{"compound": "Ag2EuSiSe4", "space_group": "No. 23", "method": "r2SCAN+rVV10", "E_form [eV/atom]": -0.8}
{"compound": "V2O3F2", "space_group": "Cmmm", "method": "r2SCAN+rVV10", "E_form [eV/atom]": -2.9}
{"compound": "BiBO3", "space_group": "P32", "method": "r2SCAN+rVV10", "E_form [eV/atom]": -2.0}
{"compound": "SnBr2Cl4", "space_group": "P1", "system": "no spin", "method": "r2SCAN+rVV10", "E_form [eV/atom]": -0.8}
{"compound": "Al2SnO4", "space_group": "No. 146", "method": "hybrid DFT (HSE06)", "E_form [eV/atom]": -2.5}
{"compound": "NaPO3NH3 (monosodium phosphoramidate)", "space_group": "No. 173", "method": "DFT (r2SCAN)", "E_form [eV/atom]": -1.5}
{"compound": "HfGeSe", "space_group": "No. 129", "method": "r2SCAN+rVV10", "E_form [eV/atom]": -1.1}
{"compound": "Y2AlSi2", "space_group": "No. 71", "method": "DFT (r2SCAN)", "E_form [eV/atom]": -0.8}
{"compound": "HfZr3Ni4Sn4", "space_group": "No. 215", "method": "DFT (LDA)", "E_form [eV/atom]": -0.8}
{"compound": "TaVN2", "space_group": "No. 187", "method": "DFT (r2SCAN)", "E_form [eV/atom]": -1.3}
{"compound": "Si3O4NF", "space_group": "No. 8", "method": "DFT (r2SCAN)", "E_form [eV/atom]": -2.7}
{"compound": "Ag2Si2O5", "space_group": "Ccc2", "method": "DFT (r2SCAN)", "E_form [eV/atom]": -2.0}